First-principles data

[r2SCAN+U] PdNiO3 [C2/c] (remark: elastically unstable): elastic constant (C11) = 197 GPa, elastic constant (C12) = 116 GPa, elastic constant (C13) = 129 GPa, elastic constant (C22) = 216 GPa, elastic constant (C23) = 126 GPa, elastic constant (C33) = 298 GPa